## SrPt2Bi4 (P42/mnm)
r2SCAN+rVV10 results
absorption of a small sphere in water (400 to 700 nm): 15 μm²/μm³
absorption of a small sphere in water (700 to 1350 nm): 4.4 μm²/μm³

## I4/mmm indium (101) on top of Pnnm osmium diphosphide (010)
r2SCAN+rVV10 results
remark: this method failed a lab check: work of separation
work of separation: 1.46 J/m²

## Nb3Pd (Cmmm)
r2SCAN results
interband ε2 (0.5 eV): 81
interband ε2 (0.75 eV): 67
interband ε2 (1 eV): 57
interband ε2 (1.25 eV): 48
interband ε2 (1.5 eV): 41
interband ε2 (2 eV): 27

## Ti3Mn3Ge2Si (P-62m)
r2SCAN results
shear modulus: 83 GPa
Young's modulus: 203 GPa